{"compound": "rutile GeO2", "space_group": "P42/mnm", "system": "S on O's site", "method": "r2SCAN with HSE06 band edges", "N_unpaired (q = +2)": 0.00, "N_unpaired (q = +1)": 1, "N_unpaired (q = 0)": 0.00}
{"compound": "ZrTa2TiB4", "space_group": "Pmm2", "method": "PBEsol", "V/N [Å3/atom]": 11.4}
{"compound": "Fe4Al3Ge", "space_group": "P4/mmm", "method": "PBEsol", "remark": "without LO-TO splitting", "highest phonon wavenumber at q = 0 (without LO–TO splitting) [1/cm]": 355}
{"compound": "RuO2(101) (P42/mnm) on FeAs2(010) (Pnnm)", "method": "r2SCAN+rVV10", "remark": "this method failed a lab check: work of separation", "work of interfacial separation [J/m2]": 1.40}
{"compound": "Hf5Mn4Co", "space_group": "P4/mmm", "method": "r2SCAN + spin-orbit coupling", "magneto-crystalline anisotropy energy density K_MCA [MJ/m³]": 10.5, "magnetic anisotropy energy (MAE) [meV per magnetic atom]": 3.6, "magnetocrystalline anisotropy field μ₀H_A [T]": 70, "κ (magnetic hardness)": 9.68, "theoretical (BH)_max [kJ/m³]": 28, "spin magnetization μ₀M [T]": 0.37}
{"compound": "orthorhombic SrSnO3", "space_group": "Imma", "system": "(100)-plane biaxial strain: +2%, cell clamped out of plane", "method": "r2SCAN", "median optical excitation energy [eV]": 8.910, "energy relative to the unstrained structure [meV atom⁻¹]": 11.88, "direction-averaged in-plane stress σip (positive for tension) [GPa]": 7.221}
{"compound": "monoclinic MgFeVMo3O14", "space_group": "P21", "method": "r2SCAN+U, with HSE06's ε∞", "wavenumber of the highest vibrational mode at the Brillouin zone center with TO–LO splitting [1/cm]": 1051}
{"compound": "rhombohedral Tl4Dy3YS8", "space_group": "R-3m", "method": "HSE06", "remark": "4f levels left out", "calculated fundamental gap including spin–orbit effects [eV]": 1.92}